Q: What does r²SCAN give for silver trifluoride (AgF3) (#178)?
A: The magnetic moment is 0.00 μB per formula unit.

Task: estimate the r²SCAN result for scheelite-type thorium germanate.
Answer: total spin moment 0.00 μB per formula unit

Q: What does r²SCAN give for HfSi2N4 (#15)?
A: The total spin moment per formula unit is 0.00 μB.

Q: What does r²SCAN give for LiTa2N3 (#71)?
A: The total magnetization per formula unit is 0.00 μB.

Q: What does r²SCAN give for sodium lutetium fluoride (NaLuF4) (#147)?
A: The net moment per formula unit is 0.00 μB.

Task: estimate the r2SCAN+rVV10 result for KSn3As3 (Pnma).
Answer: total spin moment per formula unit 0.00 μB

Task: estimate the GGA-PBEsol result for FeRhPdZn (#216).
Answer: magnetic moment 3.98 μB/formula unit

Q: What does r²SCAN give for beryllium carbonate (BeCO3) (#136)?
A: The magnetic moment is 0.00 μB per formula unit.

Q: What does r2SCAN+U give for La2VO5 (#2)?
A: The magnetic moment is 0.00 μB per formula unit.

Task: estimate the r²SCAN result for delafossite CuFeO2 (R-3m) (remark: other calculations of this phase find no net moment).
Answer: total spin moment 5.00 μB per formula unit

Task: estimate the r²SCAN result for Sc4GeTe3 (#65).
Answer: total magnetic moment per formula unit 0.00 μB

Q: What does r2SCAN+rVV10 give for C16H14CuO6 (#14)?
A: The total magnetization per formula unit is 1.00 μB.

Task: estimate the r²SCAN result for Pd3In7 (#229).
Answer: total magnetic moment 0.00 μB/formula unit

Q: What does r²SCAN give for Nb3Mn8Si (P3m1)?
A: The total magnetic moment is 0.00 μB/formula unit.

Task: estimate the r²SCAN result for Nb3Rh2B4 (#71).
Answer: magnetic moment 0.00 μB/formula unit

Task: estimate the LDA (VWN) result for CoCu2Ni (#8) (remark: another spin order may be lower).
Answer: net magnetic moment 1.98 μB per formula unit

Q: What does r2SCAN+D4 give for C4HN5 (#14)?
A: The total spin moment is 0.00 μB per formula unit.

Task: estimate the r²SCAN result for tetragonal BTO (#99).
Answer: net moment per formula unit 0.00 μB

Task: estimate the r2SCAN+rVV10 result for Cd3ZnTe4 (I-42m).
Answer: magnetic moment per formula unit 0.00 μB

Task: estimate the GGA-PBE result for PtO (P42/mmc).
Answer: total magnetic moment per formula unit 0.00 μB

Task: estimate the HSE result for boron trioxide (B2O3) (#43).
Answer: magnetic moment 0.00 μB per formula unit

Q: What does r²SCAN give for La2GaSe (#63)?
A: The net magnetic moment is 0.00 μB/formula unit.

Q: What does r2SCAN+rVV10 give for BaAuC8 (Pmmm)?
A: The total magnetic moment is 0.00 μB per formula unit.

Task: estimate the r2SCAN+rVV10 result for Sc2SbS7 (C2).
Answer: total magnetic moment 0.00 μB per formula unit

Q: What does PBE+U give for Mn2Ni2W2O9 (P-3c1) (remark: another spin order may be lower)?
A: The magnetic moment is 12.0 μB per formula unit.

Task: estimate the r2SCAN+rVV10 result for LuBi2O4Cl (#123).
Answer: total magnetization per formula unit 0.00 μB

Q: What does SOGGA give for Ti2Co3Al (#65)?
A: The total spin moment per formula unit is 1.89 μB.

Task: estimate the r²SCAN result for Cs4Al2O5 (Pnma).
Answer: magnetic moment per formula unit 0.00 μB

Q: What does GGA-PBEsol give for BaCo2Ge (#194) (remark: another spin order may be lower)?
A: The total magnetization per formula unit is 2.27 μB.

Q: What does GGA-PBEsol give for Fe3CoNi4 (#12) (remark: doubtful; another spin order may be lower)?
A: The net magnetic moment is 11.92 μB/formula unit.

Task: estimate the r2SCAN+rVV10 result for Cu15Sn16Br (#166).
Answer: total magnetic moment per formula unit 0.00 μB

Task: estimate the r²SCAN result for Tm2BiO2 (I4/mmm) (remark: 4f moments left out).
Answer: net moment 0.00 μB/formula unit